* cubic NiO₆Sr₂Ta (Fm-3m): r2SCAN+U formation energy -2.79 eV per atom
* orthorhombic GeLi₂O₃ (Aem2): r²SCAN formation energy -2.10 eV per atom
* tetragonal O₈SSeTh (I-4m2): r²SCAN density 5.10 g/cm³, cohesive energy 5.00 eV/atom
* tetragonal N₂ScTi (I4₁/amd): PBEsol with the coupling to phonons Sommerfeld coefficient γ 4.61 mJ/(mol K²)